Simulation summary

Cr-Ru-Ir compound CrRu2Ir5 (Fmm2, orthorhombic) by DFT-r2SCAN => average net Bader charge per Cr atom 1.10 e, average net Bader charge per Ru atom 0.23 e, average net Bader charge per Ir atom -0.31 e